Computed values

Crystal & Space group & Method & Result \\
\hline
CuRu$_2$Sc$_3$ & P4/mmm & r2SCAN meta-GGA & unit cell volume 99.30 Å³; number of formula units Z 1 \\
BiO$_3$Sc & R$\bar{3}$ & PET-MAD-S 1.6 (machine-learned potential) & unit cell volume (hexagonal axes, 30 atoms) 413.2 Å³; volume per atom 13.77 Å³ \\
BNi$_6$Ti$_2$ & Fm$\bar{3}$m & TM & unit cell volume (Z = 4) 398.7 Å³ \\
zinc-blende InP & - & PBE+D3(BJ) & unit cell volume (Z = 4) 203.5 Å³ \\
AlNbW & P$\bar{6}$m2 & MACE-MPA-0 (machine-learned potential) & unit cell volume 49.76 Å³; number of formula units Z 1 \\
Ag$_3$LiO$_{12}$Ta$_4$ & Pm & r2SCAN meta-GGA & unit cell volume 238.4 Å³; number of formula units Z 1 \\
cubic CdSe & F$\bar{4}$3m & DFT-LDA & unit cell volume 215.8 Å³; number of formula units Z 4 \\
Nb$_2$Ta$_3$ & C2/m & MACE-MPA-0 (machine-learned potential) & unit cell volume 183.2 Å³; number of formula units Z 2; volume per atom 18.32 Å³ \\